SrFe4O7 (space group C2/c) | r²SCAN+U | net magnetic moment: 0.00 μB per formula unit
DyMnB₄ (space group No. 55) | r²SCAN (remark: 4f moments left out) | net magnetic moment: 0.00 μB per formula unit
Pd₂CdH₂ (space group No. 139) | r²SCAN | net magnetic moment: 0.00 μB per formula unit
MnAs₂ (space group No. 58) | HSE (remark: other calculations of this phase find no net moment) | net magnetic moment: 4.60 μB per formula unit
Cu₂MnGeS₄ (space group No. 82) | DFT-LDA | net magnetic moment: 0.00 μB per formula unit
Cs₄ZnSe₃ (space group No. 11) | r²SCAN | net magnetic moment: 0.00 μB per formula unit
CoOsSbO₆ (space group No. 102) | r²SCAN | net magnetic moment: 0.88 μB per formula unit
FeB-type HfB (space group No. 62) | r²SCAN | net magnetic moment: 0.00 μB per formula unit
FeCo₂Sn₃ (space group No. 51) | r²SCAN | net magnetic moment: 0.00 μB per formula unit
La₂RuAlO₆ (space group No. 123) | GGA-PBE (remark: another spin order may be lower) | net magnetic moment: 0.77 μB per formula unit
TaNbCo6 (space group Pmm2) | r²SCAN | net magnetic moment: 0.00 μB per formula unit
Ti₃Co₃Si₂Ge (space group No. 174) | revPBE (remark: another spin order may be lower) | net magnetic moment: 0.53 μB per formula unit